First-principles data

We ran r²SCAN on Ta3Si [P4_2/n] and found that its frequency of the highest phonon mode is 431 cm-1, its phonon band center is 196 cm-1, its Debye temperature from the mean phonon frequency is 377 K, its largest gap in the phonon spectrum is 156 cm-1, its vibrational zero-point energy is 36.5 meV atom⁻¹ and its c_v at 298 K is 0.159 J g⁻¹ K⁻¹. We ran r2SCAN+rVV10 on C20H12MnN2O4 [C2/c] and found that its frequency of the highest phonon mode is 3202 cm-1, its phonon band center is 1052 cm-1, its Debye temperature from the mean phonon frequency is 2018 K, its largest gap in the phonon spectrum is 1514 cm-1, its vibrational zero-point energy is 195.6 meV atom⁻¹ and its c_v at 298 K is 0.932 J g⁻¹ K⁻¹. When ScTlS2 [P6_3/mmc] is calculated with r²SCAN, the frequency of the highest phonon mode is 367 cm-1, the phonon band center is 170 cm-1, the Debye temperature from the mean phonon frequency is 326 K, the largest gap in the phonon spectrum is 0 cm-1, the vibrational zero-point energy is 31.6 meV atom⁻¹ and the c_v at 298 K is 0.297 J g⁻¹ K⁻¹. We ran r²SCAN on ZnInGaO4 [Cmcm] and found that its frequency of the highest phonon mode is 746 cm-1, its maximum ω_LO(Γ) is 746 cm-1, its phonon band center is 345 cm-1, its Debye temperature from the mean phonon frequency is 662 K, its largest gap in the phonon spectrum is 0 cm-1 and its vibrational zero-point energy is 64.2 meV atom⁻¹. We ran r²SCAN on iron arsenic sulfide [P2_1/c] and found that its frequency of the highest phonon mode is 484 cm-1, its maximum ω_LO(Γ) is 484 cm-1, its phonon band center is 283 cm-1, its Debye temperature from the mean phonon frequency is 544 K, its largest gap in the phonon spectrum is 0 cm-1 and its vibrational zero-point energy is 52.7 meV atom⁻¹. We ran r²SCAN on CrBaTeO6 [C2] and found that its frequency of the highest phonon mode is 731 cm-1, its maximum ω_LO(Γ) is 729 cm-1, its phonon band center is 375 cm-1, its Debye temperature from the mean phonon frequency is 719 K and its vibrational zero-point energy is 69.7 meV atom⁻¹. We ran r²SCAN on cesium tetrafluoroaluminate [P-62m] and found that its frequency of the highest phonon mode is 730 cm-1, its maximum ω_LO(Γ) is 730 cm-1, its phonon band center is 298 cm-1, its Debye temperature from the mean phonon frequency is 571 K, its largest gap in the phonon spectrum is 22 cm-1 and its vibrational zero-point energy is 55.3 meV atom⁻¹. When CaP2S6 [C2/c] is calculated with r²SCAN, the frequency of the highest phonon mode is 665 cm-1, the maximum ω_LO(Γ) is 658 cm-1, the phonon band center is 261 cm-1, the Debye temperature from the mean phonon frequency is 501 K, the largest gap in the phonon spectrum is 57 cm-1 and the vibrational zero-point energy is 48.6 meV atom⁻¹. We ran r²SCAN on Y4GeO8 [Pnma] and found that its frequency of the highest phonon mode is 780 cm-1, its phonon band center is 347 cm-1, its Debye temperature from the mean phonon frequency is 665 K, its largest gap in the phonon spectrum is 53 cm-1, its vibrational zero-point energy is 64.5 meV atom⁻¹ and its c_v at 298 K is 0.453 J g⁻¹ K⁻¹. We ran r2SCAN+rVV10 on lead diselenide [Pa-3] and found that its frequency of the highest phonon mode is 271 cm-1, its phonon band center is 97 cm-1, its Debye temperature from the mean phonon frequency is 186 K, its largest gap in the phonon spectrum is 132 cm-1, its vibrational zero-point energy is 18.1 meV atom⁻¹ and its c_v at 298 K is 0.200 J g⁻¹ K⁻¹. When Ga2NiCl8 [C2/c] is calculated with r2SCAN+U+rVV10, the frequency of the highest phonon mode is 435 cm-1, the maximum ω_LO(Γ) is 435 cm-1, the phonon band center is 187 cm-1, the Debye temperature from the mean phonon frequency is 359 K, the largest gap in the phonon spectrum is 75 cm-1 and the vibrational zero-point energy is 34.8 meV atom⁻¹. We ran r²SCAN on ZrVO4F [C2/m] and found that its frequency of the highest phonon mode is 1070 cm-1, its maximum ω_LO(Γ) is 1070 cm-1, its phonon band center is 382 cm-1, its Debye temperature from the mean phonon frequency is 732 K, its largest gap in the phonon spectrum is 159 cm-1 and its vibrational zero-point energy is 71.0 meV atom⁻¹. We ran r²SCAN on 24R-silicon carbide and found that its frequency of the highest phonon mode is 978 cm-1, its maximum ω_LO(Γ) is 978 cm-1, its phonon band center is 602 cm-1, its Debye temperature from the mean phonon frequency is 1156 K, its largest gap in the phonon spectrum is 107 cm-1 and its vibrational zero-point energy is 112.0 meV atom⁻¹. Experiment gives SiC (phase not stated) a zone-centre LO phonon of 970 cm⁻¹ (infrared lattice spectrum) and a Debye temperature of 1150 K (300 K). We ran r2SCAN+U on ScCoCa3O6 [R-3c] and found that its frequency of the highest phonon mode is 674 cm-1, its maximum ω_LO(Γ) is 674 cm-1, its phonon band center is 353 cm-1, its Debye temperature from the mean phonon frequency is 676 K, its largest gap in the phonon spectrum is 0 cm-1 and its vibrational zero-point energy is 65.6 meV atom⁻¹. We ran r²SCAN on palladium sulfate [C2/c] and found that its frequency of the highest phonon mode is 1160 cm-1, its maximum ω_LO(Γ) is 1154 cm-1, its phonon band center is 493 cm-1, its Debye temperature from the mean phonon frequency is 946 K, its largest gap in the phonon spectrum is 263 cm-1 and its vibrational zero-point energy is 91.7 meV atom⁻¹. We ran r²SCAN on Na5GeP3 [P2_1/c] and found that its frequency of the highest phonon mode is 362 cm-1, its maximum ω_LO(Γ) is 362 cm-1, its phonon band center is 177 cm-1, its Debye temperature from the mean phonon frequency is 340 K, its largest gap in the phonon spectrum is 9 cm-1 and its vibrational zero-point energy is 33.0 meV atom⁻¹.